orthorhombic CaVO3 in Pnma (element: O) was studied in PBEsol, harmonic, at constant volume, where its isochoric heat capacity at T = 298 K from harmonic lattice dynamics (DFT-PBEsol) equals 96.5 J/(mol K).
Y2Ru3Ge5 in Ibam (element: Y) was studied in PBEsol, harmonic, at constant volume, where its isochoric heat capacity at T = 298 K from harmonic lattice dynamics (DFT-PBEsol) equals 234 J/(mol K).